Calculated properties

Q: What does r²SCAN+rVV10 give for 2H-MoTe2 (space group P63/mmc)?
A: The mass-specific heat capacity at 300 K is 0.202 J g⁻¹ K⁻¹.

Task: estimate the r²SCAN+rVV10 shifted to the HSE06 gap result for RbPaF6 (space group Cmme, orthorhombic).
Answer: refractive index na at 589 nm 1.50, refractive index nb at 589 nm 1.49 and refractive index at 589 nm for light polarized along c 1.55

Task: estimate the r²SCAN+rVV10 shifted to the HSE06 gap result for Sb3SeBr4Cl3 (space group P3m1, trigonal).
Answer: refractive index at 589 nm (E ⊥ c) 2.77 and refractive index at 589 nm for light polarized along c 2.61

Q: What does r²SCAN+rVV10 give for TlAg2InCl6 (space group R3, rhombohedral)?
A: The ΔHf is -1.08 eV atom⁻¹.

Task: estimate the HSE06 result for Pd4Sn (space group Cmmm, orthorhombic).
Answer: average volume per atom 17.4 Å^3/atom

Task: estimate the r²SCAN+U result for CrCmTeO6 (space group P-31c, trigonal).
Answer: mean Bader atomic volume of chromium 7.7 Å^3, average QTAIM atomic volume of Cm 17.8 Å^3, mean Bader atomic volume of tellurium 8.4 Å^3 and mean Bader atomic volume of oxygen 13.7 Å^3

Q: What does r²SCAN+rVV10 give for Ca5GeSe6 (space group C2/m, monoclinic)?
A: The constant-volume specific heat capacity at 298 K is 0.383 J g⁻¹ K⁻¹.

Q: What does HSE06 give for interstitial As (As_i) in arsenic selenide (space group P-1, triclinic)?
A: The (+1/0) thermodynamic transition level above the valence band edge is 1.02 eV, the donor ionization energy (+1/0) is 0.88 eV, the acceptor ionization energy (0/-1) is 1.06 eV and the (0/-1) thermodynamic transition level below the conduction band edge is 0.84 eV.

Q: What does r²SCAN+rVV10 give for BaLa4Te5 (space group C2/m) (remark: metallic, and in good metals electrons carry most of the heat)?
A: The ratio of bulk to shear moduli (K/G) is 2.12, the longitudinal sound velocity is 3.73 km/s, the vt is 2.01 km/s, the average elastic wave velocity vm is 2.24 km/s, the ΘD is 204 K and the minimum phonon thermal conductivity is 0.40 W/m-K.

Q: What does r²SCAN+rVV10 give for KLi2Tl3I6 (space group C2/m, monoclinic)?
A: The mean net atomic charge of K from Bader analysis is 0.81 e, the mean net atomic charge of Li from Bader analysis is 0.92 e, the mean net atomic charge of Tl from Bader analysis is 0.58 e and the mean net atomic charge of I from Bader analysis is -0.73 e.

Task: estimate the r²SCAN + SOC result for Ni13Cu3 (space group Amm2, orthorhombic).
Answer: theoretical maximum energy product 65 kJ/m³ and spin-only saturation magnetization μ₀M_s 0.57 T

Task: estimate the HSE06 result for Lu2O2Te (space group P-3m1) (+0.5% biaxial strain in the (10-10) plane) (remark: without LO-TO splitting).
Answer: top zone-centre optical mode 475 1/cm

Q: What does r²SCAN give for C on O's site next to Sc on Zr's site in monoclinic ZrO2 (space group P21/c)?
A: The (+1/-3) thermodynamic transition level above the valence band edge is 2.58 eV.

Q: What does PET-OMat-S (machine-learned potential) give for Pd4CuGaP (space group P4/mmm, tetragonal)?
A: The elastic stiffness constant C44 is 54.11 GPa, the Poisson's ratio (Voigt–Reuss–Hill average) is 0.344, the polycrystalline longitudinal sound velocity is 4.907 km/s, the transverse elastic wave velocity in the polycrystal is 2.395 km/s and the Debye temperature from elastic constants is 326.8 K.

Task: estimate the r²SCAN+rVV10 result for monoclinic InTaO4 (11-1) covered by cubic Ni (100).
Answer: minimum distance across the interface d_min 1.91 angstrom and interfacial dipole 0.156 eV

Q: What does r²SCAN give for B20 cobalt monosilicide?
A: The ΔHf is -0.48 eV atom⁻¹.
In experiments on CoSi (P213), the formation enthalpy is -100 kJ/mol (298 K).

Q: What does r²SCAN give for NaAl4W3Re4O27 (space group P21)?
A: The shear modulus is 91 GPa and the elastic modulus is 225 GPa.

Task: estimate the PBEsol result for NbHf5C6 (space group P-3m1, trigonal).
Answer: ΔHf -0.95 eV atom⁻¹

Task: estimate the r²SCAN+U result for MnZrTaO6 (space group P42nm, tetragonal).
Answer: energy above the ground-state hull 46 meV atom⁻¹, ρ 6.63 g/cm3 and DFT+SOC formation energy -3.042 eV atom⁻¹

Task: estimate the r²SCAN+rVV10 with HSE06 band edges result for a Si-on-Al substitution (SiAl) in Ga2AlSb3 (space group I-4m2, tetragonal).
Answer: (+1/0) thermodynamic transition level above the valence band edge 1.07 eV and donor ionization energy (+1/0) 0.11 eV

Q: What does r²SCAN + SOC give for hole carriers in bismuth(III) selenide (space group P21/m, monoclinic) (remark: The undoped crystal's own electrons and holes change the coefficient by 10 μV/K or more up to 10¹⁹ per cm³ at 600 K and up to 10²⁰ at 900 K, and the second set's often at heavier doping and lower temperature too. Those values, of which some even have their sign reversed, hang on the gap, and on giving electrons and holes the same relaxation time. r2SCAN usually makes a gap too narrow. HSE06 gives these bands a gap of 0.62 eV)?
A: The thermopower at 300 K for a doping level of 1e+18 cm⁻³ is 608 μV/K, the thermopower at 300 K for a doping level of 1e+19 cm⁻³ is 411 μV/K, the thermopower at 300 K for a doping level of 1e+20 cm⁻³ is 219 μV/K and the thermopower at 300 K for a doping level of 1e+21 cm⁻³ is 56 μV/K.

Task: estimate the r²SCAN result for Tl2Zn3RhF12 (space group C2/m, monoclinic).
Answer: mean Bader atomic volume of thallium 34.4 Å^3, mean Bader atomic volume of zinc 8.6 Å^3, mean Bader atomic volume of rhodium 10.6 Å^3 and mean Bader atomic volume of fluorine 14.6 Å^3

Task: estimate the r²SCAN result for TiVP2 (space group P-3m1, trigonal).
Answer: logarithmic volume derivative of the magnetic moment 1.97 and hydrostatic bulk modulus 121 GPa

Q: What does HSE06 give for Pd3FePt4 (space group P4/mmm, tetragonal)?
A: The average volume per atom is 14.8 Å^3/atom.